Calculations on MnFeSc₂O₆ (space group Pmn2₁, #31) with r2SCAN+U yield a bulk modulus of 188 GPa.
With r2SCAN+rVV10, we obtain for Mg₄Pd₂GaAl (space group P6̄m2, #187) (remark: doubtful: it includes the strain energy of another functional's geometry) a heat of formation of -0.50 eV atom⁻¹.
When AlAsO4 (alarsite, P3121) is measured, the density is 3.32 g/cm³. Calculations on aluminum orthoarsenate (space group P4̄2₁m, #113) with r²SCAN yield a mass per unit volume of 5.13 g cm⁻³, a formation energy with respect to competing phases of 21 meV atom⁻¹ and an atomisation energy per atom of 5.12 eV atom⁻¹.
With r²SCAN, we obtain for CrFe₃ (space group Immm, #71) a C_abs/V of a small sphere in water (400–700 nm) of 9.6 μm²/μm³ and a C_abs/V of a small sphere in water (700–1350 nm) of 4.0 μm²/μm³.
Calculations on Sr₂Ta₂O₅N (space group P4/mmm, #123) with r²SCAN yield an electronic DOS at the Fermi energy of 0.18 per eV per atom.
Calculations on the (100) surface of rock-salt RbF (space group Fm-3m) (ending in RbF over RbF) with r²SCAN yield an occupied surface-state energy referenced to the valence band top of 0.14 eV and an isotropic surface stress f (tensile positive) of 0.5 N/m.
Calculations on Y3IrSn (space group Cmcm) with r²SCAN yield an unscreened intraband plasma energy of 2.70 eV, a lowest bare plasma energy over all polarisations of 2.57 eV, a ħω of the lowest plasmon of 13.21 eV, an opaque-surface solar absorptance α_sol of 47 %, a T_lum (film thickness 10 nm) of 29 % and a bandwidth of hyperbolic dispersion of 0.00 eV.
Calculations on Cdᵢ diffusion in monteponite (cadmium monoxide) (ion charge: 2, path: the easiest) with r2SCAN on a learned potential's paths yield a diffusion barrier of 0.03 eV.
With r²SCAN, we obtain for Nb₂V₃Ir (space group P6₃/mmc, #194) an unscreened intraband plasma energy of 2.99 eV, a lowest bare plasma energy over all polarisations of 2.44 eV, a ħω of the lowest plasmon of 9.93 eV, an opaque-surface solar absorptance α_sol of 38 %, a T_lum (film thickness 10 nm) of 12 % and a bandwidth of hyperbolic dispersion of 0.00 eV.
With r2SCAN+rVV10, we obtain for Y8SiTe4S3 (space group R-3m) an Im ε_inter at ħω = 3 eV of 5.8 and an Im ε_inter at ħω = 5 eV of 7.9.
Calculations on La₂Cu₄InAl₃ (space group P4̄m2, #115) with r²SCAN yield a plasma energy of 4.73 eV, an rms electron group velocity at E_F of 5.04 ×10⁵ m/s, a product of resistivity and mean free path of 12.1 ×10⁻¹⁶ Ω m², a lowest free-carrier plasma energy of 4.18 eV, a plasma frequency along the direction where it is highest of 4.99 eV and a resistivity–mean free path product along the best axis of 10.9 ×10⁻¹⁶ Ω m².
Calculations on NiV2O6 (space group C2/c) with r2SCAN+U (remark: without LO-TO splitting) yield an ω_max(Γ) of 973 1/cm.
Calculations on C₁₁H₈BrN₃O₃ (space group P2₁, #4) with r2SCAN+rVV10 shifted to the HSE06 gap yield a static refractive index n(0) of 1.80, an ε_∞ of 3.24, an index of refraction n for 589 nm light of 1.86, a Δn (long-wavelength limit) of 0.310, a birefringence (λ = 589 nm) of 0.326 and an Abbe value of 17.
Calculations on amorphous Al53Mg47 oxynitride with 9% N with r2SCAN+rVV10 (remark: a learned potential made the glass) yield a high-frequency relative permittivity (ε_∞) of 2.92 and a zero-frequency dielectric constant of 9.17.
With r²SCAN, we obtain for CaCoN (space group P42/mmc) (at 300 K) a median group velocity of heat-carrying phonons along the direction of highest thermal conductivity of 3.3 km/s and a median phonon lifetime (heat-carrying modes, κ_max direction) of 6.7 ps.
Calculations on CuPtGaO₄ (space group Imma, #74) with r2SCAN with spin–orbit coupling (remark: The undoped crystal's own electrons and holes change the coefficient by 10 μV/K or more up to 10¹⁹ per cm³ at 600 K and up to 10²⁰ at 900 K, and the second set's often at heavier doping and lower temperature too. Those values, of which some even have their sign reversed, hang on the gap, and on giving electrons and holes the same relaxation time. r2SCAN usually makes a gap too narrow. HSE06 gives these bands a gap of 1.43 eV; The holes are so heavy that they may hop rather than move in bands, which the calculation assumes) yield an intrinsic S at 300 K of -634 μV K⁻¹, an intrinsic S at 600 K of -376 μV K⁻¹ and an intrinsic S at 900 K of -306 μV K⁻¹.
With r2SCAN with spin–orbit coupling, we obtain for CaSc₂S₄ (space group Pnma, #62) an intrinsic Seebeck coefficient at 900 K with DOS scattering of -338 μV K⁻¹.
Calculations on RbAgMoO₄ (space group P2₁/m, #11) with r²SCAN yield an average partial charge on rubidium by Bader partitioning of 0.90 e, an average partial charge on silver by Bader partitioning of 0.70 e, an average partial charge on molybdenum by Bader partitioning of 2.66 e and an average partial charge on oxygen by Bader partitioning of -1.06 e.
Calculations on Ti3MoGa2 (space group Cmmm) with r²SCAN yield an elastic constant C11 of 235 GPa, an elastic constant C12 of 79.2 GPa, an elastic constant C13 of 129 GPa, an elastic constant C22 of 269 GPa, an elastic constant C23 of 107 GPa and an elastic constant C33 of 207 GPa.
With PBEsol, we obtain for chalcopyrite copper aluminium disulphide (under 4 GPa pressure) a minimum optical phonon frequency ω_min at the Γ point (imaginary modes negative) of 72.58 1/cm, a direction-averaged lattice contribution to the thermal conductivity at 300 K of 8.600 W/m-K, a phonon thermal conductivity κ_ph in the plane normal to c at 300 K of 8.554 W/m-K, a κ_L along the c axis at 300 K of 8.691 W/m-K and an average κ_L at 300 K (isotopically pure) of 8.647 W/m-K.
Calculations on LaCrF₇ (space group P2₁/c, #14) with r2SCAN+U yield an elastic constant C46 of -18.8 GPa.
Calculations on Cs₂LiTi₃F₁₂ (space group R3̄m, #166) with r2SCAN+U yield a basal-plane hole effective mass of 6.4 m0.
Calculations on Y₂IrCuGa₄ (space group Amm2, #38) with r²SCAN yield an elastic constant C11 of 167 GPa, an elastic constant C12 of 106 GPa, an elastic constant C13 of 44.7 GPa, an elastic constant C22 of 194 GPa, an elastic constant C23 of 78.3 GPa and an elastic constant C33 of 165 GPa.
Calculations on Ag₂AlAsS₄ (space group P1, #1) with r²SCAN yield a position of the strongest Raman peak of 152 1/cm, a percent of the area under the Raman spectrum due to the strongest band of 18, a scattering efficiency of the strongest Raman line of 2700 ×10⁻⁹ per cm per sr, a Raman scattering efficiency dS/dΩ summed over all modes of 15000 ×10⁻⁹ per cm per sr and a directionally averaged high-frequency permittivity of 6.65.
With r²SCAN, we obtain for CaRh4Sn6 (space group I-42m) a plasma energy of 2.91 eV, an rms electron group velocity at E_F of 5.09 ×10⁵ m/s, a product of resistivity and mean free path of 33.0 ×10⁻¹⁶ Ω m², a lowest free-carrier plasma energy of 2.04 eV, a plasma frequency along the direction where it is highest of 3.27 eV and a resistivity–mean free path product along the best axis of 27.3 ×10⁻¹⁶ Ω m².
With r²SCAN, we obtain for Fr2IrF6 (space group I4/mmm) a basal-plane hole effective mass of 44 m0.
With r2SCAN+rVV10, we obtain for La₄Ir₂Br (space group R3̄m, #166) an electronic DOS at the Fermi energy of 0.59 per eV per atom.
Calculations on full-Heusler TaRu₂Al with r²SCAN yield an average volume per atom of 14.5 Å3/atom.
Calculations on Li2CeAs2 (space group P-3m1) with r²SCAN yield a phonon thermal conductivity κ_ph in the direction where it is highest, from the Boltzmann equation with r2SCAN at 300 K of 13.87 W/m-K.
With N12-SX, we obtain for CdZnIn4O8 (space group R3m) a calculated band gap of 2.14 eV.
With r2SCAN+rVV10 shifted to the HSE06 gap, we obtain for C₁₀H₁₈CaCl₂F₂N₂O₄ (space group P2₁, #4) an optical absorption edge at 1 μm⁻¹ (direct transitions only) of 6.25 eV, a calculated energy difference ΔE (absorption onset minus band gap) of 0.00 eV, an optical absorption edge at 10 μm⁻¹ (direct transitions only) of 6.29 eV, a coefficient of direct absorption for 589 nm light of 0.00 per μm and a photovoltaic efficiency limit of a 0.5 μm film from direct optical transitions of 0.0 %.
With HSE06, we obtain for Ni2Ag2SnSb (space group P4mm) (on the lattice of Ag2Au2SnSb) a minimum optical phonon frequency ω_min at the Γ point (imaginary modes negative) of -70.78 1/cm.